DFT results

1. Ba2SiN2 in Cmce: DFT (r2SCAN) imaginary part of the interband dielectric function at 0.5 eV 11, imaginary part of the interband dielectric function at 0.75 eV 4.9, imaginary part of the interband dielectric function at 1 eV 3.7, imaginary part of the interband dielectric function at 1.25 eV 3.8, imaginary part of the interband dielectric function at 1.5 eV 3.7, imaginary part of the interband dielectric function at 2 eV 2.8
2. Rb2LiVS4 in Fddd, T/K = 300: r2SCAN+rVV10 lattice thermal conductivity (k_L) 0.56 W m⁻¹ K⁻¹, lattice thermal conductivity without isotope scattering 0.57 W m⁻¹ K⁻¹, lattice thermal conductivity κ_L for 100 nm grains 0.51 W m⁻¹ K⁻¹, lattice thermal diffusivity (D_lat) 0.41 mm²/s, isochoric heat capacity per unit volume 1.36 MJ/(m³ K), heat-capacity-weighted phonon–phonon linewidth in per cent of frequency 5.2
3. Ta2NbO8 in Cmm2: DFT (r2SCAN) ΔE_f -2.77 eV per atom
4. CsBiSiO4 in P2_1/m: DFT (r2SCAN) m_e* 1.00 m0
5. hexagonal YbCu5: DFT (r2SCAN) N(E_F) 0.64 per eV per atom
6. BaSr3Ti4O12 in P4/mmm, holes: r2SCAN+SOC Seebeck coefficient at 900 K and a carrier concentration of 1e+18 cm⁻³ 846 μV K⁻¹, Seebeck coefficient at 900 K and a carrier concentration of 1e+19 cm⁻³ 648 μV K⁻¹, Seebeck coefficient at 900 K and a carrier concentration of 1e+20 cm⁻³ 450 μV K⁻¹, Seebeck coefficient at 900 K and a carrier concentration of 1e+21 cm⁻³ 254 μV K⁻¹
7. TiCo6Si6 in P-31m, gallium atom occupying a silicon lattice site (site 1 of 3), 1/18 substitution: DFT (PBEsol) average DOS within approximately ±0.4 eV of the Fermi level 0.688 states/eV per atom, spin polarization near the Fermi level -0.85 %, largest atomic spin magnetic moment 0.266 Bohr magnetons
8. Sc5Ag3 in P4/mmm: DFT (r2SCAN) ω_p 3.25 eV, rms band velocity at the Fermi level 3.66 ×10⁵ m/s, ρ·λ 18.9 ×10⁻¹⁶ Ω m², minimum unscreened plasma frequency 1.14 eV, largest intraband plasma frequency 3.90 eV, ρλ along the most favorable axis 13.4 ×10⁻¹⁶ Ω m²
9. β-Mg2Si(111) grown on tetragonal Zn3P2(101): r2SCAN+rVV10 separation work 1.04 J/m2, closest atomic contact across the interface 2.41 angstrom, interface dipole (ID) -1.24 eV
10. InVO2 in R-3m: hybrid DFT (HSE06) (remark: without LO-TO splitting) highest phonon wavenumber at q = 0 (without LO–TO splitting) 618 1/cm
11. BaPb3Br4F4 in P4mm: DFT (r2SCAN) energy above the hull (EAH) 12 meV atom⁻¹, cohesive energy (E_coh) 3.85 eV per atom, D_calc 6.91 g/cm^3, ΔE_f with SOC -2.154 eV per atom
12. CsYBeTe3 in Cmcm: hybrid DFT (HSE06) theoretical smallest direct band-gap energy E_g,dir 2.10 eV, theoretical E_g^SOC 1.77 eV, theoretical smallest same-k valence-to-conduction gap with SOC 1.90 eV
13. amorphous Mg53Mo26Ni21: DFT (r2SCAN) (remark: a learned potential made the glass) material density 4.794 g/cm^3, ⟨CN⟩ 12.243, mean bond length ⟨d⟩ 2.892 angstrom, energy of formation 0.154 eV per atom
14. Zr6Ge2B in P-62m: DFT (r2SCAN) bulk modulus K 130 GPa
15. LaAgSb2 in P4/nmm, (100) surface, 8.8 Å film: DFT (r2SCAN) (remark: doubtful) average DOS within approximately ±0.2 eV of the Fermi level 0.179 states/eV per atom
16. Hf2ZrPd3 in Cmmm: DFT (r2SCAN) ρλ along the worst axis 15.6 ×10⁻¹⁶ Ω m²